{"formula": "potassium strontium mercury iodide KSrHgI5", "sg": "#15", "xc": "r2SCAN+rVV10", "formation energy [eV per atom]": -1.2}
{"formula": "AgAlGeTe4", "sg": "#82", "xc": "DFT-HSE06", "formation energy [eV per atom]": -0.3}
{"formula": "La2CuInSe5", "sg": "Cmc21", "xc": "r2SCAN+rVV10", "formation energy [eV per atom]": -1.5}
{"formula": "ZnMoO4", "sg": "P2/c", "observed": "ZnMoO4 (P-1): formation enthalpy = -1139.7 kJ/mol", "xc": "r2SCAN+U+rVV10", "formation energy [eV per atom]": -1.9}